Simulation summary

According to r²SCAN, a single silicon impurity atom in HfTiN2 (#123) has an E_sol(Si_N) of 2.78 eV, a ΔH_sol(Si on N site) at saturation of 3.58 eV and a misfit volume of substitutional silicon on the nitrogen sublattice of 12.5 Å3.

According to r²SCAN, Vac_Pd⁰ in Ti6PdAu (#200) (32-atom cell) has a N(E) within ~0.4 eV of EF of 1.130 states/eV per atom.

According to r²SCAN shifted to the HSE06 gap, Ca6Au2N3Cl (P-3m1) has an index of refraction at 589 nm for light polarized perpendicular to the c-axis of 3.70 and a refractive index nc at 589 nm of 3.21.

According to r²SCAN+D3(BJ), Sb substituting for Te in 1T-SiTe2 (P-3m1) (1 in 36) (remark: doubtful) has a N(E) within ~0.4 eV of EF of 0.361 states/eV per atom.

According to r²SCAN+rVV10, CsLiUP2S8 (R-3c) has a ΔHf of -1.1 eV per atom.

According to G0W0 from r²SCAN (with r²SCAN's spin-orbit coupling added), scheelite LiYF4 has a computed G₀W₀+SOC gap difference Eg(direct) − Eg(fundamental) of 0.00 eV.

At the r²SCAN level, BaMgPtAl (#160) shows a wavelength of the reflectance dip of 430 nm and a R at the reflectance dip of 23 %.

At the r²SCAN level, BaRuIrO6 (#149) shows a computed energy gap of 0.6 eV.

At the GGA-PBEsol level, Ag6CdGa (#123) shows an incompressibility of 110 GPa.

According to r²SCAN, ZrNbO4F (P2221) has an electron Fröhlich parameter αe of 4.07, an electron polaron binding energy Ep of 321 meV, a Frohlich coupling strength for holes of 4.04, a h⁺ polaron binding energy of 317 meV, an effective mass of the hole polaron of 6.5 mₑ and an average longitudinal optical (LO) phonon energy of 74 meV.

At the r²SCAN+rVV10 level, C19H16N2O (#2) shows a C 2p PDOS per atom integrated over occupied states of 2.8, a band center ε_2p − E_VBM of occupied C states of -5.06 eV, a H 1s PDOS per atom integrated over occupied states of 0.7, a band center ε_1s − E_VBM of occupied H states of -5.75 eV, an O 2p PDOS per atom integrated over occupied states of 4.6 and a band center ε_2p − E_VBM of occupied O states of -3.73 eV.

At the r²SCAN+rVV10 shifted to the HSE06 gap level, C13H8Br2INO (#2) shows a n(0) of 2.03, a high-frequency dielectric constant of 4.11, a refractive index n (λ = 589 nm) of 2.22, a birefringence Δn at long wavelengths of 0.746, a birefringence at 589 nm of 1.066 and a direct absorption edge (α = 1 μm⁻¹) of 2.81 eV.